First-principles data

r2SCAN run on calcium bismuth oxide (CaBi2O4) in C2/m finished: average Bader volume per Ca atom = 12.0 Å3, average Bader volume per Bi atom = 22.7 Å3, average Bader volume per O atom = 15.6 Å3
r2SCAN+rVV10 run on La3Sb2Te in Immm finished: principal EFG component V_zz at the Sb site = 1.14 ×10²¹ V/m², η of the EFG at Sb = 0.84, modulus of the antimony nuclear quadrupole coupling e²Qq/h = 15.0 MHz, Sb NQR frequency ν_NQR (highest line) = 4.06 MHz, principal EFG component V_zz at the Te site = -2.07 ×10²¹ V/m², η of the EFG at Te = 0.81